Simulation summary

| crystal | symmetry | system | theory | remark | result |
|---|---|---|---|---|---|
| Y5Rh2Bi | I4/mcm | - | DFT (r2SCAN) | - | magnetisation 0.024 T; spin polarisation at Fermi level -4 % |
| Ta5Si | R-3m | - | r²SCAN+D3(BJ)-ATM | - | density of states within about 0.2 eV of the Fermi level 0.739 states/eV per atom |
| ZnTiVP₃O₁₂ | #9 | - | r²SCAN+U | - | energy above hull 16 meV/atom; density 3.43 g/cm³ |
| SnHfS₄ | #156 | - | PBEsol on HSE06 bands with spin–orbit coupling | doubtful | hole mobility at 300 K (along c) 12.21 cm²/(V s); hole mobility at 300 K (normal to the strained plane) 12.21 cm²/(V s) |
| WMnB | Pmma | - | DFT (r2SCAN) | - | elastic constant (C11) 539 GPa; elastic constant (C12) 187 GPa; elastic constant (C13) 146 GPa; elastic constant (C22) 455 GPa; elastic constant (C23) 167 GPa; elastic constant (C33) 470 GPa |
| Cr₂P | #225 | - | PBEsol+DMFT | - | largest lasting moment of a d shell in the paramagnet 1.915 μB; largest instantaneous moment of a d shell 2.671 μB |
| NpPdSrSe₃ | #11 | - | r²SCAN+rVV10 | - | states at the Fermi level per eV per atom of its element (Sr 4d) 0.024; states at the Fermi level per eV per atom of its element (Pd 4d) 0.28; states at the Fermi level per eV per atom of its element (Np 6d) 0.042; states at the Fermi level per eV per atom of its element (Np 5f) 0.32; states at the Fermi level per eV per atom of its element (Se 4p) 0.085 |
| Hf₈C₂N₃ | #12 | - | DFT (r2SCAN) | - | unscreened plasma energy of free electrons 3.03 eV; least unscreened plasma energy over polarisations 2.67 eV; lowest plasmon 17.98 eV; sunlight absorbed by an opaque piece 50 %; daylight through a 10 nm film 33 %; width of hyperbolic range 0.00 eV |
| IrTi₄Zr | #12 | biaxially strained by +2.25% in the (001) plane | hybrid DFT (HSE06) | - | density of states within about 0.2 eV of the Fermi level 0.520 states/eV per atom |
| Pd₂La₂O₅ | #84 | palladium self-interstitial | r²SCAN with HSE06 band edges | further charges may be stable | emission width at 300 K (electron capture at charge +2) 0.28 eV |
| La3AgIn2 | P-3m1 | - | DFT (r2SCAN) | - | field gradient Vzz (Ag) -0.29 ×10²¹ V/m²; field gradient's asymmetry (Ag) 0.00 |
| S4I2O15 | P1 | - | r²SCAN+rVV10 | - | elastic constant (C44) 12.1 GPa; elastic constant (C55) 15.1 GPa; elastic constant (C66) 13.3 GPa; elastic constant (C14) 1.0 GPa; elastic constant (C15) 0.2 GPa; elastic constant (C16) -3.1 GPa |